monoclinic YNbF6 (C2/m)
functional: r2SCAN
cell volume V (32 atoms): 476.2 Å³

gamma-Ni
functional: PBE
cell volume V: 43.44 Å³
number of atoms in the cell: 4

orthorhombic HgZn4Te5 (Imm2)
functional: PBEsol
cell volume V: 581.8 Å³
number of formula units Z: 2
volume per atom: 29.09 Å³

orthorhombic LiMg2AlS4 (Pmn2_1)
functional: r2SCAN
cell volume V (16 atoms): 341.4 Å³
volume per atom: 21.34 Å³

W3S3TeSe2 (Cm)
functional: rev-vdW-DF2
cell volume V: 361.7 Å³
number of atoms in the cell: 18

orthorhombic TiAgInSn (Pmmm)
functional: OFR2
cell volume V: 76.71 Å³
number of atoms in the cell: 4

hexagonal ScCo3B2 (P6/mmm)
functional: PET-OMat-S (machine-learned potential)
cell volume V: 61.44 Å³
number of formula units Z: 1

cubic Hf3ZrN (Pm-3m)
functional: PET-OMAD-S (machine-learned potential)
cell volume V (Z = 1): 89.62 Å³

monoclinic Tl2In3P3S3 (Pm)
functional: PET-OMat-S (machine-learned potential)
cell volume V: 313.5 Å³
number of formula units Z: 1

La2NiTiO6 (Fm-3m)
functional: SevenNet-l3i5 (machine-learned potential)
cell volume V (40 atoms): 486.6 Å³
volume per atom: 12.17 Å³

tetragonal Mn3Ni9Ga4 (P4/mmm)
functional: PBE
cell volume V: 192.9 Å³
number of formula units Z: 1

tetragonal Ba3VO5 (I4/mcm)
functional: r2SCAN+U
cell volume V: 628.2 Å³
number of formula units Z: 4
volume per atom: 17.45 Å³

Fe7W (Im-3m)
functional: LDA
cell volume V: 178.1 Å³
number of atoms in the cell: 16
volume per atom: 11.13 Å³

tetragonal ScCdInC2 (P-4m2)
functional: PBE
cell volume V: 86.73 Å³
number of formula units Z: 1

rock salt LiBr
functional: r2SCAN+U+rVV10
cell volume V (Z = 4): 160.9 Å³

CdGeO3 perovskite
functional: r2SCAN
cell volume V (20 atoms): 205.4 Å³
volume per atom: 10.27 Å³

monoclinic NaAg2TaO4 (P2/c)
functional: r2SCAN
cell volume V: 229.3 Å³
number of formula units Z: 2

rhombohedral SbFeO3 (R3m)
functional: PET-OMat-S (machine-learned potential)
cell volume V (hexagonal axes): 206.8 Å³
number of atoms in the cell: 15

orthorhombic Ac2Al3Si (Pmm2)
functional: r2SCAN
cell volume V (Z = 1): 159.4 Å³

half-Heusler MgCuBi
functional: r2SCAN
cell volume V (12 atoms): 257.1 Å³

TiAg2Al4 (R-3m)
functional: r2SCAN
cell volume V (hexagonal axes): 357.9 Å³
number of formula units Z: 3

trigonal Li2YAg2Te4 (P-3m1)
functional: r2SCAN+D4
cell volume V: 236.2 Å³
number of formula units Z: 1

monoclinic In3AlP4 (Cm)
functional: PET-MAD-S 1.6 (machine-learned potential)
cell volume V (16 atoms): 389.3 Å³

Na2(NO2)(NO3) (C2)
functional: r2SCAN
cell volume V: 224.1 Å³
number of atoms in the cell: 18

monoclinic Sc2Br4ICl (Cm)
functional: r2SCAN+rVV10
cell volume V: 496.4 Å³
number of formula units Z: 2
volume per atom: 31.03 Å³

HfFeNi4 (R3m)
functional: PET-OMat-S (machine-learned potential)
cell volume V (hexagonal axes): 226.8 Å³
number of atoms in the cell: 18

Pb3HgTe4 (P4/mmm)
functional: PBEsol
cell volume V (8 atoms): 253.8 Å³

monoclinic NbWSnS6 (Cm)
functional: r2SCAN+D3(BJ)-ATM
cell volume V: 366.2 Å³
number of formula units Z: 2
volume per atom: 20.34 Å³

orthorhombic SrPb2Te3 (Immm)
functional: PBEsol
cell volume V: 414.0 Å³
number of atoms in the cell: 12
volume per atom: 34.50 Å³

CuAl4 (I4/mmm)
functional: EAM (force field)
cell volume V (10 atoms): 157.5 Å³

rutile TaO2 (P42/mnm)
functional: PBEsol
cell volume V: 70.06 Å³
number of atoms in the cell: 6

tetragonal Ba2SrTi2O7 (P4/nmm)
functional: r2SCAN
cell volume V: 331.0 Å³
number of atoms in the cell: 24